Calculated properties

compound & symmetry & case & method & result \\
\hline
magnesium silicide MgSi & Pnma, #62 & - & r2SCAN meta-GGA & absorption cross section per unit volume of a small sphere in water from 400 to 700 nm 8.4 μm²/μm³; absorption cross section per unit volume of a small sphere in water from 700 to 1350 nm 2.9 μm²/μm³ \\
single-layer HfS$_{2}$/Sn(100) interface & - & - & r²SCAN+rVV10 & unrelaxed work of separation W$_{sep}$ 0.400 J m-2; monolayer–substrate separation 3.21 angstrom; work function Φ of the contact 4.20 eV; E$_{vac}$(with sheet) − E$_{vac}$(without sheet) 0.922 eV \\
LiCo(PO$_{4}$)(OH) & P$\bar{1}$, #2 & - & r²SCAN+U & compression modulus 118 GPa \\
titanium gallium antimonide TiGaSb & P4/nmm, #129 & - & PBEsol+DMFT & max. long-lived d moment (PM state) 0.264 μ_B; largest instantaneous d-shell magnetic moment 1.663 μ_B; ratio of the quasiparticle effective mass to the band mass 1.203 \\
Bi2O2Se & C2/c & Sn on Bi's site & r²SCAN+rVV10 with HSE06 band edges & photoluminescence linewidth at room temperature for recombination of a valence-band hole with the defect in charge state -1 0.39 eV \\
barium manganese tantalum oxide Ba$_{3}$Mn$_{2}$TaO$_{9}$ & C2/m, #12 & - & r²SCAN+U & average partial charge on barium by Bader partitioning 1.58 e; average partial charge on manganese by Bader partitioning 1.91 e; average partial charge on tantalum by Bader partitioning 2.94 e; average partial charge on oxygen by Bader partitioning -1.28 e \\
cesium sodium vanadium chloride Cs$_{2}$NaVCl$_{6}$ & Fm$\bar{3}$m, #225 & - & r²SCAN+U+rVV10 & average self-force constant of Cs 29 N/m; average self-force constant of Na 38 N/m; average self-force constant of V 190 N/m; average self-force constant of Cl 63 N/m \\
Ba2P2Se6 & P21/c & - & r2SCAN meta-GGA & rigidity modulus 12 GPa; elastic modulus 31 GPa \\
perovskite CaFeO$_{3}$ & Pnma, #62 & j: 1.0, double counting: following, bands: r2scan, kelvin: 600 & r²SCAN+DMFT at 600 K with J = 1 eV & proportion of states on the magnetic ions at the poorer edge of the DMFT band gap, defined as 0 if the gap is absent or set by a broad band 0.00 % \\
gold indium sulfide AuInS$_{2}$ & Pccm, #49 & - & HSE06 hybrid DFT & calculated minimum direct band gap 2.68 eV; calculated band gap with SOC 1.97 eV; calculated SOC-corrected minimum direct gap 2.53 eV \\
wurtzite AlN & P63mc & Ga on Al's site next to Ge on Al's site & HSE06 hybrid DFT & metastable donor level (1+/0) above E$_{v}$ 5.22 eV; metastable donor level (1+/0) below E$_{c}$ 0.38 eV; metastable acceptor level (0/1−) above E$_{v}$ 4.32 eV; metastable acceptor level (0/1−) below E$_{c}$ 1.28 eV \\
Sr2ZnAl7 & P-4m2 & - & r2SCAN meta-GGA & atomic volume 21.8 Å³/atom \\